LiMgN [Pnma] by r²SCAN → strongest Raman line 279 cm-1, strongest Raman line percent of area 29, strongest Raman line efficiency 82 ×10⁻⁹ per cm per sr, total Raman efficiency 290 ×10⁻⁹ per cm per sr, mean electronic permittivity 4.57
KZnBe<sub>3</sub>F<sub>9</sub> [P-6c2, no. 188] by r²SCAN → strongest Raman line 426 cm-1, strongest Raman line percent of area 24, strongest Raman line efficiency 2.7 ×10⁻⁹ per cm per sr, total Raman efficiency 11 ×10⁻⁹ per cm per sr, mean electronic permittivity 1.86
CdBeO<sub>2</sub> [Pna2<sub>1</sub>, no. 33] by r²SCAN → strongest Raman line 504 cm-1, strongest Raman line percent of area 51, strongest Raman line efficiency 300 ×10⁻⁹ per cm per sr, total Raman efficiency 600 ×10⁻⁹ per cm per sr, mean electronic permittivity 4.15
CaAg<sub>2</sub>SiS<sub>4</sub> [I222, no. 23] by r²SCAN → strongest Raman line 390 cm-1, strongest Raman line percent of area 42, strongest Raman line efficiency 1100 ×10⁻⁹ per cm per sr, total Raman efficiency 2600 ×10⁻⁹ per cm per sr, mean electronic permittivity 5.95
thulium aluminum borate [R32, no. 155] by r²SCAN → strongest Raman line 1023 cm-1, strongest Raman line percent of area 30, strongest Raman line efficiency 11 ×10⁻⁹ per cm per sr, total Raman efficiency 38 ×10⁻⁹ per cm per sr, mean electronic permittivity 3.07
Ca<sub>3</sub>Ti<sub>2</sub>O<sub>7</sub> [Cmc2<sub>1</sub>, no. 36] by r²SCAN → strongest Raman line 125 cm-1, strongest Raman line percent of area 21, strongest Raman line efficiency 440 ×10⁻⁹ per cm per sr, total Raman efficiency 2100 ×10⁻⁹ per cm per sr, mean electronic permittivity 4.88
Ba<sub>4</sub>SnS<sub>5</sub> [I4, no. 79] by r²SCAN+rVV10 and r²SCAN → strongest Raman line 243 cm-1, strongest Raman line percent of area 35, strongest Raman line efficiency 500 ×10⁻⁹ per cm per sr, total Raman efficiency 1400 ×10⁻⁹ per cm per sr, mean electronic permittivity 5.29
ordered CuIn<sub>0.5</sub>Al<sub>0.5</sub>Te<sub>2</sub> [I-4, no. 82] by r²SCAN+rVV10 and r²SCAN → strongest Raman line 134 cm-1, strongest Raman line percent of area 63, strongest Raman line efficiency 17000 ×10⁻⁹ per cm per sr, total Raman efficiency 27000 ×10⁻⁹ per cm per sr, mean electronic permittivity 9.87
AgCd2AlTe4 [I-42m] by r²SCAN+rVV10 and r²SCAN → strongest Raman line 122 cm-1, strongest Raman line percent of area 51, strongest Raman line efficiency 1400 ×10⁻⁹ per cm per sr, total Raman efficiency 2800 ×10⁻⁹ per cm per sr, mean electronic permittivity 7.53
ordered Sr<sub>0.5</sub>Ca<sub>0.5</sub>Se<sub>0.5</sub>S<sub>0.5</sub> [R3m, no. 160] by r²SCAN+rVV10 and r²SCAN → strongest Raman line 239 cm-1, strongest Raman line percent of area 60, strongest Raman line efficiency 15 ×10⁻⁹ per cm per sr, total Raman efficiency 25 ×10⁻⁹ per cm per sr, mean electronic permittivity 4.70
antarcticite (CaCl<sub>2</sub>·6H<sub>2</sub>O) by r²SCAN+rVV10 and r²SCAN → strongest Raman line 3576 cm-1, strongest Raman line percent of area 37, strongest Raman line efficiency 140 ×10⁻⁹ per cm per sr, total Raman efficiency 370 ×10⁻⁹ per cm per sr, mean electronic permittivity 2.44